Calculated properties

r2SCAN run on cubic WMnFeGa in F-43m, #216 finished: unit cell volume (16 atoms) = 197.7 Å³
PBE+D3 run on triclinic AgPd(IO3)3 in P-1, #2 finished: unit cell volume = 436.0 Å³, number of formula units Z = 2, volume per atom = 15.57 Å³
r2SCAN run on tetragonal Al4CN2O in I-42m, #121 finished: conventional cell volume (Z = 2) = 172.4 Å³, volume per atom = 10.77 Å³
GFN1-xTB (tight binding) run on tetragonal Pb6CdSe7 in I4/mmm, #139 finished: unit cell volume (28 atoms) = 728.7 Å³, volume per atom = 26.02 Å³
r2SCAN run on cubic Cs2CuAlCl6 in Fm-3m, #225 finished: unit cell volume = 992.9 Å³, number of formula units Z = 4
PET-MAD-S 1.6+D3(BJ) (machine-learned potential) run on triclinic HfZrBr3Cl5 in P1, #1 finished: cell volume = 293.6 Å³, number of formula units Z = 1
MACE-MPA-0 (machine-learned potential) run on trigonal AuCuSn2 in P3m1, #156 finished: unit cell volume = 258.9 Å³, number of formula units Z = 3
r2SCAN run on orthorhombic Na2CaTa2Nb2O8 in Pbcm, #57 finished: conventional cell volume (Z = 4) = 699.0 Å³, volume per atom = 11.65 Å³
PET-OMat-S (machine-learned potential) run on tetragonal CdZn2S3 in I-4m2, #119 finished: unit cell volume (12 atoms) = 264.6 Å³
r²SCAN0 run on trigonal Ba35BeO36 in P3m1, #156 finished: conventional cell volume (Z = 1) = 1453 Å³
r2SCAN run on tetragonal HfNbC2 in P4/mmm, #123 finished: volume of the conventional unit cell (4 atoms) = 47.27 Å³, volume per atom = 11.82 Å³
r2SCAN run on tetragonal MoNi3Zn2 in P4/mmm, #123 finished: cell volume (Z = 1) = 71.98 Å³
PBE+U run on monoclinic LaNd3Mn4O12 in Pm, #6 finished: volume of the unit cell = 250.6 Å³, number of formula units Z = 1, volume per atom = 12.53 Å³
r2SCAN run on antiperovskite Rb3AuO in Pm-3m finished: volume of the unit cell = 167.8 Å³, number of formula units Z = 1, volume per atom = 33.56 Å³
PBEsol run on triclinic CsZnSbBr5Cl in P1, #1 finished: volume of the conventional unit cell (9 atoms) = 331.8 Å³, volume per atom = 36.86 Å³
SevenNet-l3i5 (machine-learned potential) run on cubic Pt7Au in Fm-3m, #225 finished: unit cell volume = 510.8 Å³, number of atoms in the cell = 32, volume per atom = 15.96 Å³